Simulation summary

| Formula | Space group | Method | Result |
|---|---|---|---|
| Li4(B12H12)Cl2 | R-3 | r2SCAN+rVV10 | unit cell volume (hexagonal axes, Z = 6) 1899 Å³; volume per atom 10.55 Å³ |
| BaAuSn3 | I4mm | PET-MAD-S 1.6 (machine-learned potential) | cell volume V 286.6 Å³; number of formula units Z 2 |
| Ru2IrNi | P3m1 | DFT (PBEsol) | volume of the unit cell (4 atoms) 51.57 Å³ |
| PbTcO3 | I4/mcm | DFT (r2SCAN) | cell volume 252.4 Å³; number of formula units Z 4; volume per atom 12.62 Å³ |
| Na2Li4Ac2BiSb3 | Cm | DFT (r2SCAN) | unit cell volume (Z = 2) 632.4 Å³ |
| Zn6InGa8 | R-3 | DFT (r2SCAN) | cell volume V (hexagonal axes, 45 atoms) 794.2 Å³ |
| cubic lanthanum oxide | - | PET-OMat (a learned potential that was trained on PBE), at its own relaxed structure and not DFT's | volume of the conventional unit cell (Z = 16) 1481 Å³; volume per atom 18.51 Å³ |
| La2Pd4Al5 | Fmmm | DFT (r2SCAN) | unit-cell volume 856.7 Å³; number of formula units Z 4 |
| bismuth oxytelluride | I4/mmm | DFT (PBEsol) | volume of the conventional unit cell 198.9 Å³; number of formula units Z 2 |
| CdHg2Zn3Te6 | Cm | SevenNet-l3i5+D3(BJ) (machine-learned potential) | conventional cell volume 757.4 Å³; number of atoms in the cell 24 |
| silicon carbide | P6_3/mmc | GFN1-xTB (tight binding) | unit cell volume (Z = 4) 93.36 Å³ |
| Zn2GeSiSb2As2 | C2 | MACE-MPA-0 (machine-learned potential) | cell volume V 412.1 Å³; number of atoms in the cell 16 |